DFT results

Compound & Space group & Method & Remark & Result \\
\hline
Cs$_2$CdSn$_3$Se$_8$ & P2$_1$2$_1$2$_1$ & optB86b-vdW & - & unit cell volume 1863 Å³; number of atoms in the cell 56 \\
Ti$_2$PbC MAX phase & - & r²SCAN & - & unit cell volume (8 atoms) 124.6 Å³ \\
cubic perovskite LaAlO$_3$ & - & r²SCAN & - & unit cell volume 54.17 Å³; number of atoms in the cell 5 \\
Cs2AgGaCl6 & Fm-3m & GGA-PBEsol & - & unit cell volume (40 atoms) 1044 Å³ \\
PbLu2O2 & I4/mmm & r2SCAN+rVV10 & - & unit cell volume 190.3 Å³; number of atoms in the cell 10 \\
half-Heusler YNiSb & - & PBE+D3 & - & unit cell volume 248.0 Å³; number of formula units Z 4; volume per atom 20.67 Å³ \\
Cs$_3$Nb$_2$AsSe$_{11}$ & Cc & rev-vdW-DF2 & - & unit cell volume (68 atoms) 2118 Å³ \\
cubic perovskite CsGeBr$_3$ & - & r2SCAN+rVV10 & - & unit cell volume 165.8 Å³; number of formula units Z 1 \\
Nb$_2$Mo$_2$CN$_3$ & P3m1 & optB88-vdW & - & unit cell volume (Z = 1) 86.89 Å³; volume per atom 10.86 Å³ \\
KBr$_3$ & Pnma & GGA-PBE & - & unit cell volume (Z = 4) 578.1 Å³; volume per atom 36.13 Å³ \\
PbCdSn$_2$Se$_3$S & Cm & GGA-PBEsol & - & unit cell volume (Z = 2) 405.0 Å³; volume per atom 25.31 Å³ \\
LaZrPd$_2$Sb$_2$ & P$\bar{3}$m1 & GGA-PBEsol & - & unit cell volume 131.1 Å³; number of atoms in the cell 6 \\
PdAgCuIn & P3m1 & GGA-PBE & - & unit cell volume 68.42 Å³; number of atoms in the cell 4 \\
V2CO & P4/mmm & r²SCAN & not the ground state; doubtful & unit cell volume 37.69 Å³; number of formula units Z 1 \\
Cu$_2$AlTe$_2$I & I$\bar{4}$m2 & r2SCANh & - & unit cell volume (Z = 2) 329.5 Å³ \\
AgInS2 & P-4m2 & HSE & - & unit cell volume 98.85 Å³; number of atoms in the cell 4 \\
Hg$_5$As$_2$I$_4$ & P2$_1$ & r2SCAN+rVV10 & - & unit cell volume 750.6 Å³; number of atoms in the cell 22 \\
La$_6$Te$_3$SeS$_2$ & C2/m & GGA-PBEsol & - & unit cell volume 692.8 Å³; number of atoms in the cell 24 \\
Zr$_3$Ta$_2$SiB$_8$ & P$\bar{6}$m2 & r²SCAN & - & unit cell volume (Z = 1) 151.9 Å³ \\
BaSr$_2$Cu$_6$Al$_3$ & P$\bar{3}$m1 & r²SCAN & - & unit cell volume 260.9 Å³; number of formula units Z 1 \\
Ga2SeS & P-6m2 & MACE-MPA-0+D3(BJ) (machine-learned potential) & - & unit cell volume 188.2 Å³; number of atoms in the cell 8 \\
CaRhSiN & P4/nmm & r²SCAN & - & unit cell volume 125.1 Å³; number of formula units Z 2; volume per atom 15.64 Å³ \\
Sc$_5$Si$_4$ & P4$_1$2$_1$2 & r²SCAN & - & unit cell volume 681.5 Å³; number of atoms in the cell 36; volume per atom 18.93 Å³ \\
CsCl-type CoSi & Pm$\bar{3}$m & r²SCAN & - & unit cell volume 21.09 Å³; number of formula units Z 1 \\
CaRu2Zn2B & P4/mmm & TPSS & - & unit cell volume (Z = 1) 94.94 Å³; volume per atom 15.82 Å³ \\
Ta3O4F7 & C2/m & r2SCAN+rVV10 & - & unit cell volume (Z = 2) 382.5 Å³; volume per atom 13.66 Å³ \\
AgCuF$_4$ & P2$_1$/c & r2SCAN+U & - & unit cell volume (12 atoms) 158.4 Å³ \\
Ti$_5$WAu$_2$ & P$\bar{4}$m2 & HSE & - & unit cell volume (Z = 1) 129.3 Å³ \\
ZnBeGe$_2$N$_4$ & I$\bar{4}$2m & r²SCAN & - & unit cell volume 162.4 Å³; number of formula units Z 2; volume per atom 10.15 Å³ \\
MgCd5As4 & Pmmn & r2SCAN+rVV10 & - & unit cell volume 1006 Å³; number of formula units Z 4 \\
GaAl$_2$N$_3$ & P3m1 & PET-OMat-S (machine-learned potential) & - & unit cell volume (Z = 1) 66.09 Å³; volume per atom 11.02 Å³ \\
CoNi$_2$Cu$_4$ & I4/mmm & r²SCAN & - & unit cell volume 154.7 Å³; number of formula units Z 2 \\